## Bi3 Pd1 (space group Im-3)
r2SCAN+rVV10 results
elastic constant (C11): 111 GPa
elastic constant (C12): 47.9 GPa
elastic constant (C44): 16.8 GPa

## Ca1 La1 Mn1 O6 Sn1 (space group P1)
r2SCAN+U results
elastic constant (C44): 89.6 GPa
elastic constant (C55): 77.9 GPa
elastic constant (C66): 62.8 GPa
elastic constant (C14): 4.1 GPa
elastic constant (C15): -10.8 GPa
elastic constant (C16): -20.4 GPa

## YBi4S7 (space group Cm)
r2SCAN+rVV10 results
elastic constant (C46): 2.8 GPa

## C11H8O4 (space group P-1)
r2SCAN+rVV10 results
elastic constant (C24): 6.2 GPa
elastic constant (C25): 3.8 GPa
elastic constant (C26): 4.7 GPa
elastic constant (C34): -2.1 GPa
elastic constant (C35): -1.9 GPa
elastic constant (C36): 5.3 GPa

## Mg1 Pd1 Sc1 (space group P-62m)
r2SCAN results
elastic constant (C11): 105 GPa
elastic constant (C12): 77.9 GPa
elastic constant (C13): 78.8 GPa
elastic constant (C33): 96.7 GPa
elastic constant (C44): 25.6 GPa

## NaAg2AsS4 (space group I-42m)
r2SCAN results
elastic constant (C11): 58.0 GPa
elastic constant (C12): 39.3 GPa
elastic constant (C13): 39.2 GPa
elastic constant (C33): 41.7 GPa
elastic constant (C44): 16.3 GPa
elastic constant (C66): 11.6 GPa

## C20H24CoN14O4 (space group P-1)
r2SCAN+rVV10 results
elastic constant (C45): 3.2 GPa
elastic constant (C46): 0.2 GPa
elastic constant (C56): -1.0 GPa

## Au1 Pd4 Pt1 (space group P4/mmm)
r2SCAN results
elastic constant (C11): 282 GPa
elastic constant (C12): 124 GPa
elastic constant (C13): 169 GPa
elastic constant (C33): 226 GPa
elastic constant (C44): 73.6 GPa
elastic constant (C66): 35.5 GPa

## B4 Nb1 Y1 (space group P6/mmm)
r2SCAN results
elastic constant (C11): 539 GPa
elastic constant (C12): 38.7 GPa
elastic constant (C13): 113 GPa
elastic constant (C33): 416 GPa
elastic constant (C44): 231 GPa

## Mg1 Ni3 P2 (space group C2/m)
r2SCAN results
elastic constant (C11): 261 GPa
elastic constant (C12): 112 GPa
elastic constant (C13): 128 GPa
elastic constant (C22): 244 GPa
elastic constant (C23): 116 GPa
elastic constant (C33): 220 GPa

## La1 Mg10 Pd2 (space group Fmmm)
r2SCAN results
elastic constant (C44): 40.4 GPa
elastic constant (C55): 28.1 GPa
elastic constant (C66): 10.7 GPa

## La3Rh2Ir7 (space group R-3m)
r2SCAN results
elastic constant (C11): 289 GPa
elastic constant (C12): 168 GPa
elastic constant (C13): 131 GPa
elastic constant (C33): 328 GPa
elastic constant (C44): 51.2 GPa
elastic constant (C14): 17.1 GPa

## In4 Pt1 Sr1 (space group Cmcm)
r2SCAN results
elastic constant (C11): 108 GPa
elastic constant (C12): 31.4 GPa
elastic constant (C13): 57.4 GPa
elastic constant (C22): 111 GPa
elastic constant (C23): 36.6 GPa
elastic constant (C33): 82.4 GPa

## Ni2 S1 Zr4 (space group C2/m)
r2SCAN results
elastic constant (C11): 159 GPa
elastic constant (C12): 108 GPa
elastic constant (C13): 109 GPa
elastic constant (C22): 219 GPa
elastic constant (C23): 89.0 GPa
elastic constant (C33): 206 GPa

## Al2 Ca3 Zn9 (space group Immm)
r2SCAN results
elastic constant (C44): 40.5 GPa
elastic constant (C55): 35.3 GPa
elastic constant (C66): 48.6 GPa

## Ba1 C4 Mg3 O12 (space group R32)
r2SCAN results
elastic constant (C11): 195 GPa
elastic constant (C12): 89.3 GPa
elastic constant (C13): 63.7 GPa
elastic constant (C33): 111 GPa
elastic constant (C44): 38.1 GPa
elastic constant (C14): 16.4 GPa